crystal  symmetry  case  theory  average nearest-neighbor distance [Å]  film thickness measured between the outermost atomic centers [Å]  separation of the closest pair of atoms [Å]
zirconium tantalum carbide ZrTa$_2$C$_3$  Immm, orthorhombic  (010)-oriented surface, 9.1 Å thick film  DFT (PBE)  2.180  6.873  2.073
iridium cobalt silicide IrCoSi$_4$  P4/mmm, tetragonal  (101)-oriented surface, 6.4 Å thick film  DFT (PBE)  2.310  4.589  2.252